DFT results

FeSi$_{2}$ (space group Fmmm); PBEsol+DMFT; Sommerfeld parameter γ: 18.723 mJ/(mol K²)
LaYAg (space group Cmcm); r2SCAN; E$_{hull}$: 53 meV per atom; atomization energy per atom: 3.80 eV per atom; density of states at the Fermi level: 0.94 per eV per atom; band value of the electronic specific heat coefficient: 6.66 mJ/(mol K²); ρ$_{calc}$: 6.30 g/cm^3
CsCu3TiSe4 (space group P21/m), temperature: 300; PET-MAD, anharmonic (SCPH), at 300 K, on a structure that the potential relaxed and DFT didn't; MLIP-based SCPH volume V at room temperature: 25.43 Å³ per atom; vibrational entropy at room temperature from SCPH with a machine-learning potential: 365.4 J/(mol K)
Ba$_{2}$TiO$_{4}$ (space group P2$_{1}$/c); r2SCAN; heat capacity C$_{v}$ at 50 K: 42.7 J/(mol K); heat capacity C$_{v}$ at 100 K: 84.7 J/(mol K); heat capacity C$_{v}$ at 200 K: 124.6 J/(mol K); heat capacity C$_{v}$ at 298 K: 143.5 J/(mol K); heat capacity C$_{v}$ at 600 K: 164.5 J/(mol K); heat capacity C$_{v}$ at 1000 K: 170.8 J/(mol K); vs measured: heat capacity 36.48 cal/(mol K) (298 K)
Cs$_{3}$PaNp$_{2}$Se$_{6}$ (space group C2/m); r²SCAN+rVV10; E$_{hull}$: 5 meV per atom; atomization energy per atom: 4.65 eV per atom; density of states at the Fermi level: 0.46 per eV per atom; band value of the electronic specific heat coefficient: 13.0 mJ/(mol K²); ρ$_{calc}$: 6.53 g/cm^3; formation energy E$_{f}$ calculated with spin–orbit coupling (SOC): -1.682 eV per atom
NiCo(TeO3)2 (space group C2); r²SCAN+U; 50 K vibrational entropy: 24 J/(mol K); 100 K vibrational entropy: 71 J/(mol K); 200 K vibrational entropy: 159 J/(mol K); 298 K vibrational entropy: 230 J/(mol K); 600 K vibrational entropy: 382 J/(mol K); 1000 K vibrational entropy: 504 J/(mol K)
NiTeBr (space group R3m); PBEsol+DMFT; Sommerfeld parameter γ: 6.114 mJ/(mol K²)
Ni$_{5}$Pt$_{6}$Ga (space group Cmmm); r2SCAN; E$_{hull}$: 5 meV per atom; atomization energy per atom: 5.25 eV per atom; density of states at the Fermi level: 0.85 per eV per atom; band value of the electronic specific heat coefficient: 24.1 mJ/(mol K²); ρ$_{calc}$: 15.91 g/cm^3; formation energy E$_{f}$ calculated with spin–orbit coupling (SOC): -0.225 eV per atom
Zr$_{2}$Co$_{2}$In (space group P4/mbm); r²SCAN, harmonic, at constant volume; harmonic heat capacity at 298 K by r2SCAN: 118.5 J/(mol K)
PtCuAg (space group P3m1); r2SCAN; E$_{hull}$: 71 meV per atom; atomization energy per atom: 4.20 eV per atom; density of states at the Fermi level: 0.35 per eV per atom; band value of the electronic specific heat coefficient: 2.46 mJ/(mol K²); ρ$_{calc}$: 13.81 g/cm^3; formation energy E$_{f}$ calculated with spin–orbit coupling (SOC): -0.043 eV per atom
Fe3Al2B2 (space group Cmmm); r²SCAN+DMFT at 600 K with a fixed double counting; magnetic-ion contribution to the states at the poorer edge of the DMFT gap (0 if there is no gap or a wide band sets it): 0.00 %; electronic heat capacity coefficient by DMFT: 31.5 mJ/(mol K²)
Sr$_{6}$Ag$_{5}$Sn (space group Cmmm); r2SCAN; E$_{hull}$: 74 meV per atom; atomization energy per atom: 2.70 eV per atom; density of states at the Fermi level: 0.60 per eV per atom; band value of the electronic specific heat coefficient: 16.8 mJ/(mol K²); ρ$_{calc}$: 5.40 g/cm^3; formation energy E$_{f}$ calculated with spin–orbit coupling (SOC): -0.330 eV per atom
Y$_{4}$Zn$_{2}$S (space group C2/m); r2SCAN; E$_{hull}$: 24 meV per atom; atomization energy per atom: 4.06 eV per atom; density of states at the Fermi level: 0.49 per eV per atom; band value of the electronic specific heat coefficient: 8.05 mJ/(mol K²); ρ$_{calc}$: 4.97 g/cm^3
Nb$_{2}$V$_{2}$N$_{5}$ (space group Cm); PBEsol+DMFT; Sommerfeld parameter γ: 11.880 mJ/(mol K²)
VSn$_{2}$S$_{3}$Se$_{3}$ (space group R3), (0001)-plane biaxial strain: +1.2%; PBEsol+DMFT; Sommerfeld parameter γ: 9.387 mJ/(mol K²)
TaMn$_{4}$Au (space group F$\bar{4}$3m); PBEsol+DMFT; Sommerfeld parameter γ: 53.808 mJ/(mol K²)